DFT results

| Compound | Symmetry | Method | Conventional cell volume [Å³] | Number of atoms in the cell |
|---|---|---|---|---|
| Ti3Pd4Si4 | Immm | r2SCAN meta-GGA | 330.0 | 22 |
| Rb$_2$SnCd$_2$Te$_4$ | C2/m, #12 | PET-OMAD-S (machine-learned potential) | 632.6 | 18 |